Simulation summary

Formula & Space group & Case & Method & Site-averaged isomer shift δ$_{IS}$ referenced to a ¹⁸⁹Ir source [mm/s] \\
\hline
PuOs$_{2}$ & P6$_{3}$/mmc & recoil-free γ-ray resonance absorption by osmium-189 & DFT-r2SCAN & -1.46 \\